DFT results

1. AmTaN₃ (americium tantalum nitride) (Pnma, #62): DFT-r2SCAN absolute local spin moment on Am including SOC 4.88 μB, absolute local spin moment on N including SOC 0.20 μB, total spin moment M_spin with spin–orbit coupling (SOC) 4.84 μB per formula unit
2. Ti3TaCo4 (R-3m): DFT-r2SCAN absolute local spin moment on Co including SOC 1.44 μB, total spin moment M_spin with spin–orbit coupling (SOC) 4.57 μB per formula unit
3. URuSn intermetallic (P-62m, #189): DFT-r2SCAN absolute local spin moment on U including SOC 1.76 μB
4. CaFeSnP₃O₁₂ (R3c, #161): r2SCAN+U absolute local spin moment on Fe including SOC 4.04 μB
5. HfTa₂Fe₃ intermetallic (P4/mmm, #123): DFT-r2SCAN absolute local spin moment on Hf including SOC 0.24 μB, total spin moment M_spin with spin–orbit coupling (SOC) 1.20 μB per formula unit
6. Pd₂Ni₂VHf₂As₄ (Pm, #6): DFT-r2SCAN absolute local spin moment on V including SOC 1.69 μB
7. FeSbP₂O₈ (P2₁/m, #11): r2SCAN+U+rVV10 absolute local spin moment on Fe including SOC 3.93 μB
8. Cs₂BiCu₃F₁₂ (cesium bismuth copper fluoride) (R-3m, #166): r2SCAN+U absolute local spin moment on Cu including SOC 0.81 μB
9. Hf₃Ti₃CoTe₂ (hafnium titanium cobalt telluride) (P-62m, #189): DFT-r2SCAN absolute local spin moment on Co including SOC 0.44 μB
10. FeCoPt₃ intermetallic (P2₁/m, #11): DFT-r2SCAN absolute local spin moment on Fe including SOC 3.38 μB, absolute local spin moment on Co including SOC 2.16 μB, absolute local spin moment on Pt including SOC 0.38 μB, total spin moment M_spin with spin–orbit coupling (SOC) 6.35 μB per formula unit
11. TaNb₄V intermetallic (P4/mmm, #123): DFT-r2SCAN absolute local spin moment on V including SOC 1.65 μB
12. Pd6PtAu2 (C2/m): DFT-r2SCAN absolute local spin moment on Pd including SOC 0.00 μB, absolute local spin moment on Pt including SOC 0.00 μB, total spin moment M_spin with spin–orbit coupling (SOC) 0.00 μB per formula unit
13. Li2CeHfSe4 (P2/m): DFT-r2SCAN absolute local spin moment on Ce including SOC 1.04 μB, absolute local spin moment on Hf including SOC 0.17 μB, total spin moment M_spin with spin–orbit coupling (SOC) 1.49 μB per formula unit
14. Y₃ScSb₂ (yttrium scandium antimonide) (Immm, #71): r2SCAN+rVV10 absolute local spin moment on Sc including SOC 0.66 μB, total spin moment M_spin with spin–orbit coupling (SOC) 2.74 μB per formula unit
15. TaCrNi₆ intermetallic (Pmm2, #25): DFT-r2SCAN absolute local spin moment on Cr including SOC 2.53 μB
16. Cr₂Ni₃Pt₃ intermetallic (Pmmm, #47): DFT-r2SCAN absolute local spin moment on Cr including SOC 2.91 μB, total spin moment M_spin with spin–orbit coupling (SOC) 4.54 μB per formula unit
17. CrNi₅Ir₆ intermetallic (C2/m, #12): DFT-r2SCAN absolute local spin moment on Cr including SOC 1.95 μB, absolute local spin moment on Ir including SOC 0.18 μB, total spin moment M_spin with spin–orbit coupling (SOC) 0.23 μB per formula unit
18. CeHfF₇ (cerium hafnium fluoride) (P2₁, #4): r2SCAN+U absolute local spin moment on Ce including SOC 0.93 μB, total spin moment M_spin with spin–orbit coupling (SOC) 0.99 μB per formula unit
19. Mn₂Pt₃Cu intermetallic (Pmmm, #47): DFT-r2SCAN absolute local spin moment on Mn including SOC 3.99 μB
20. FeZrTaO₆ (iron zirconium tantalum oxide) (P4₂nm, #102): r2SCAN+U absolute local spin moment on Fe including SOC 4.05 μB
21. YNiTe₂ (yttrium nickel telluride) (P2/m, #10): r2SCAN+rVV10 absolute local spin moment on Ni including SOC 0.31 μB
22. NiSr₂PoO₆ (C2/m, #12): r2SCAN+U absolute local spin moment on Ni including SOC 1.65 μB
23. WMo₂Cr intermetallic (F-43m, #216): DFT-r2SCAN absolute local spin moment on W including SOC 0.23 μB, absolute local spin moment on Cr including SOC 0.73 μB, total spin moment M_spin with spin–orbit coupling (SOC) 0.27 μB per formula unit
24. NaAg₂ThCl₈ (sodium silver thorium chloride) (P2/m, #10): r2SCAN+rVV10 absolute local spin moment on Ag including SOC 0.22 μB